{"formula": "tetragonal Bi2OTe2", "sg": "No. 129", "xc": "PET-OMat-S+D3(BJ) (machine-learned potential)", "conventional cell volume [Å³]": 277.6, "number of atoms in the cell": 10, "volume per atom [Å³]": 27.76}
{"formula": "orthorhombic Be2MgCl6", "sg": "No. 43", "xc": "r²SCAN", "conventional cell volume [Å³]": 1796, "number of formula units Z": 8, "volume per atom [Å³]": 24.94}
{"formula": "hexagonal aluminium monoselenide (AlSe)", "sg": "No. 186", "xc": "LDA", "conventional cell volume [Å³]": 384.9, "number of atoms in the cell": 16}
{"formula": "monoclinic Na4H4O3", "sg": "No. 6", "xc": "GGA-PBE", "conventional cell volume (Z = 1) [Å³]": 154.8, "volume per atom [Å³]": 14.07}